Mg12TeS11 [P2_1/m, monoclinic] | DFT-r2SCAN | net magnetic moment 0.00 μB/formula unit
L10 NiPd [P4/mmm] | LAK | magnetic moment 1.28 μB per formula unit